Ta2OCl8 (C2/m)
functional: HSE06 hybrid DFT
calculated direct gap Eg^dir: 4.20 eV
calculated band-gap energy (incl. SOC): 4.04 eV
calculated SOC-corrected minimum direct gap: 4.12 eV

CoLiKO3 (Cmcm)
functional: r2SCAN+U
calculated direct gap Eg^dir: 0.64 eV

ordered MoTe1.5Se0.5 (P3m1)
functional: HSE06 hybrid DFT
calculated direct gap Eg^dir: 1.13 eV
calculated band-gap energy (incl. SOC): 0.94 eV

VMgTlBr6 (C2)
functional: HSE06 hybrid DFT
calculated direct gap Eg^dir: 2.18 eV
calculated band-gap energy (incl. SOC): 2.01 eV